Computed values

| compound | space group | functional | result |
|---|---|---|---|
| Co₉Mg₂Ho | No. 166 | r²SCAN | unit cell volume (hexagonal axes, Z = 3) 482.8 Å³ |
| TiPb₃O₄ | No. 140 | r²SCAN+U+rVV10 | unit cell volume (32 atoms) 523.2 Å³ |
| SrTl₂Te₂ | No. 164 | rev-vdW-DF2 | unit cell volume (Z = 1) 190.2 Å³ |
| ScGdSb | No. 129 | MACE-MPA-0 (machine-learned potential) | unit cell volume 156.5 Å³; number of formula units Z 2; volume per atom 26.08 Å³ |
| GaK₃F₄ | No. 160 | r²SCAN+rVV10 | cell volume V (hexagonal axes) 440.6 Å³; number of atoms in the cell 24; volume per atom 18.36 Å³ |
| ZnAg₄Sc₅ | No. 123 | r²SCAN-L | unit cell volume (10 atoms) 197.5 Å³ |
| NbTaScYO₈ | No. 3 | PBEsol | cell volume V 142.5 Å³; number of atoms in the cell 12 |
| BiNbO4 | Cmc21 | PET-OMat-S (machine-learned potential) | unit-cell volume 352.8 Å³; number of atoms in the cell 24 |